Computed values

compound, symmetry, case, theory, remark, result
TiNi2ZnAl4, "I4/mmm, no. 139", -, DFT-r2SCAN, -, 3d-projected electron count per Ti site in the occupied bands 3.3; normalized first moment of the occupied Ti 3d projected density of states about EF -1.38 eV; 3d-projected electron count per Ni site in the occupied bands 8.9; normalized first moment of the occupied Ni 3d projected density of states about EF -2.43 eV; 3d-projected electron count per Zn site in the occupied bands 9.9; normalized first moment of the occupied Zn 3d projected density of states about EF -7.46 eV
ordered zincblende SiGe, "F-43m, no. 216", "gold diffusing interstitially, -1 charge state", DFT-r2SCAN, -, Em (3D) 0.65 eV
AlB4N5, "I-4, no. 82", -, DFT-PBEsol, -, harmonic average of the effective mass of holes over crystal directions 0.596 m_e; isotropic shear modulus μ (Hill approximation) 268.6 GPa; VRH Young's modulus 635.0 GPa; elastic constant C11 646.5 GPa; elastic constant C12 145.8 GPa
CuP4, "P21/c, no. 14", -, DFT-r2SCAN, -, ⟨q_Bader⟩(Cu) 0.42 e; ⟨q_Bader⟩(P) -0.10 e
Fe2Pd8Ni, "C2/m, no. 12", -, MACE-MPA-0 (machine-learned potential), -, compression modulus 163 GPa
BaPb3Br4F4, "P4mm, no. 99", -, DFT-r2SCAN, -, closest Pb–F contact distance 2.56 angstrom; closest Ba–F contact distance 2.63 angstrom; closest Pb–Br contact distance 3.24 angstrom; closest Ba–Br contact distance 3.30 angstrom
Sc6IrAl5, "Cmmm, no. 65", -, DFT-r2SCAN, -, interband contribution to ε2 at 3 eV 14; interband contribution to ε2 at 5 eV 7.5
SrY3(BO3)4, "R32, no. 155", -, DFT-r2SCAN, "metallic, and in good metals electrons carry most of the heat", bulk modulus divided by modulus of rigidity 3.75; longitudinal elastic wave velocity (vl) 6.40 km s⁻¹; shear wave velocity 2.84 km s⁻¹; average sound velocity 3.21 km s⁻¹; θD 407 K; minimum lattice thermal conductivity 1.2 W/(m K)
Li2AgAs, "P63/mmc, no. 194", -, DFT-r2SCAN, -, volume 17.0 A^3/atom
pyrite-type ZnSe2, -, -, DFT-r2SCAN, -, root-mean-square displacement of Zn along one axis at 0 K 0.055 angstrom; root-mean-square displacement of Se along one axis at 0 K 0.042 angstrom
amorphous As33Si16Ge5Te46, -, -, r2SCAN+D3, a learned potential made the glass, formation energy per atom 0.069 eV atom⁻¹
MgAg8Sn2, Immm, -, DFT-r2SCAN, -, ⟨q_Bader⟩(Mg) 1.58 e; ⟨q_Bader⟩(Ag) -0.27 e; ⟨q_Bader⟩(Sn) 0.30 e
H-type La2Si2O7, -, -, DFT-HSE06, -, calculated lowest direct bandgap 6.86 eV; calculated Eg^SOC 6.82 eV
B-Ta2O5, -, "B(O) defect, 8f (0.11, 0.45, 0.97)", r2SCAN with HSE06 band edges, further charges may be stable, E(0/+3) - E_VBM 3.98 eV; E_CBM - E(0/+3) 0.71 eV; E(−2/0) - E_VBM 4.16 eV; E_CBM - E(−2/0) 0.54 eV
Sr2EuCu2GaO7, "Ima2, no. 46", at T = 300 K, DFT-r2SCAN, -, κph 3.4 W/(m K); lattice thermal conductivity without isotope scattering 3.4 W/(m K); lattice thermal conductivity at a grain size of 100 nm 2.7 W/(m K); phononic thermal diffusivity 1.3 mm²/s; isochoric heat capacity per unit volume 2.63 MJ/(m³ K); heat-capacity-weighted anharmonic phonon linewidth as a percentage of frequency 2.6
AsP, "P-3m1, no. 164", -, r2SCAN+rVV10, -, worst-axis ρ0λ 317 ×10⁻¹⁶ Ω m²